Within r²SCAN+rVV10, yttrium cobalt nickel boride (YCo2NiB) (P4/mmm, No. 123) is found to have a volume of the conventional unit cell (5 atoms) of 60.41 Å³.

Within r²SCAN, intermetallic Ru2RhNi2Ga5 (R-3m, No. 166) is found to have a volume of the conventional unit cell (hexagonal axes) of 388.7 Å³ and a number of atoms in the cell of 30.

Within r²SCAN, TiSi5O12 (I222) is found to have a volume of the conventional unit cell of 529.9 Å³, a number of atoms in the cell of 36 and a volume per atom of 14.72 Å³.

lithium copper tantalum selenide (Li2CuTaSe4) (Pma2, No. 28) was studied in r²SCAN+rVV10, where its volume of the conventional unit cell (Z = 2) equals 423.0 Å³ and its volume per atom equals 26.44 Å³.

Within r²SCAN+U, Ra3CoNb2O9 (P-3m1) is found to have a volume of the conventional unit cell (15 atoms) of 214.5 Å³ and a volume per atom of 14.30 Å³.

lanthanum aluminum silicide (LaAlSi2) (P-3m1, No. 164) was studied in r²SCAN, where its volume of the conventional unit cell equals 174.0 Å³, its number of formula units Z equals 2 and its volume per atom equals 21.75 Å³.

WSSe (R3m) was studied in optB88-vdW, where its volume of the conventional unit cell (hexagonal axes) equals 356.8 Å³ and its number of atoms in the cell equals 18.

Within r²SCAN, intermetallic Ca3Pt7Au2 (R-3m, No. 166) is found to have a volume of the conventional unit cell (hexagonal axes, Z = 3) of 677.9 Å³.

intermetallic RuNiAg5Al (Pmm2, No. 25) was studied in SevenNet-l3i5 (machine-learned potential), where its volume of the conventional unit cell equals 129.2 Å³, its number of atoms in the cell equals 8 and its volume per atom equals 16.15 Å³.

intermetallic TiPtNiCd (I-4m2, No. 119) was studied in GGA-PBEsol, where its volume of the conventional unit cell (Z = 2) equals 117.8 Å³ and its volume per atom equals 14.72 Å³.

intermetallic Al3ZnIn2 (P4/mmm, No. 123) was studied in LDA, where its volume of the conventional unit cell (6 atoms) equals 111.8 Å³.

Within PBEsol+U, Ba2AuO2Br (R-3m, No. 166) is found to have a volume of the conventional unit cell (hexagonal axes, Z = 3) of 467.2 Å³.

Cu2InGaO4 (P2/m) was studied in MACE-MPA-0 (machine-learned potential), where its volume of the conventional unit cell equals 103.2 Å³ and its number of formula units Z equals 1.

In3As2Sb (Cm, No. 8) was studied in GGA-PBEsol, where its volume of the conventional unit cell (Z = 4) equals 727.1 Å³.

Within MACE-MPA-0 (machine-learned potential), calcium bismuth iodide (Ca2BiI) (R-3m, No. 166) is found to have a volume of the conventional unit cell (hexagonal axes) of 447.3 Å³ and a number of formula units Z of 3.

intermetallic RuFe2Ni (P4/mmm, No. 123) was studied in MACE-MPA-0 (machine-learned potential), where its volume of the conventional unit cell (Z = 1) equals 49.19 Å³.

Within rVV10, platinum palladium sulfide (PtPdS4) (C2/m, No. 12) is found to have a volume of the conventional unit cell (Z = 2) of 224.0 Å³ and a volume per atom of 18.67 Å³.

Within r²SCAN, beryllium zinc telluride (BeZn4Te5) (I-4, No. 82) is found to have a volume of the conventional unit cell of 545.2 Å³ and a number of formula units Z of 2.

AlB2As3 (P3m1, No. 156) was studied in rVV10, where its volume of the conventional unit cell (Z = 2) equals 215.0 Å³.

calcium palladium nitride (CaPdN) (P4/mmm, No. 123) was studied in r²SCAN+rVV10, where its volume of the conventional unit cell (Z = 2) equals 103.3 Å³.

Within optPBE-vdW, TeS2 (R-3m, No. 166) is found to have a volume of the conventional unit cell (hexagonal axes) of 235.8 Å³ and a number of formula units Z of 3.

Within r²SCAN+rVV10, potassium neptunium zirconium sulfide (K3Np2ZrS6) (C2/m, No. 12) is found to have a volume of the conventional unit cell (Z = 2) of 609.1 Å³ and a volume per atom of 25.38 Å³.

Within r²SCAN0, Sb2Te5 (Fdd2, No. 43) (remark: doubtful: it relaxed to a cell whose proportions differ from the given one's by over 8%) is found to have a volume of the conventional unit cell (56 atoms) of 2525 Å³.

MgS (F-43m) was studied in SOGGA11, where its volume of the conventional unit cell equals 188.5 Å³ and its number of formula units Z equals 4.

Ta7In2C6 (P-3m1) was studied in r²SCAN, where its volume of the conventional unit cell equals 196.8 Å³, its number of formula units Z equals 1 and its volume per atom equals 13.12 Å³.

Within GGA-PBE, intermetallic CoPt3Al2 (Pmma, No. 51) is found to have a volume of the conventional unit cell (Z = 4) of 339.4 Å³.

Within r²SCAN, Ac2P3N7 (C2/c, No. 15) is found to have a volume of the conventional unit cell of 626.9 Å³ and a number of formula units Z of 4.

Ga4SbAs2P (P-42m, No. 111) was studied in GGA-PBE, where its volume of the conventional unit cell equals 196.2 Å³, its number of atoms in the cell equals 8 and its volume per atom equals 24.52 Å³.

BiPO4 (I4_1/amd, No. 141) was studied in r²SCAN, where its volume of the conventional unit cell equals 313.9 Å³ and its number of formula units Z equals 4.

Rb2BeGeSe4 (Fddd, No. 70) was studied in r²SCAN+rVV10, where its volume of the conventional unit cell (64 atoms) equals 1896 Å³.

KLaP2S6 (P21) was studied in r²SCAN, where its volume of the conventional unit cell (20 atoms) equals 502.4 Å³.

Within r²SCAN, cesium molybdenum arsenide (Cs2Mo3As3) (P-6m2, No. 187) is found to have a volume of the conventional unit cell of 455.0 Å³, a number of formula units Z of 2 and a volume per atom of 28.44 Å³.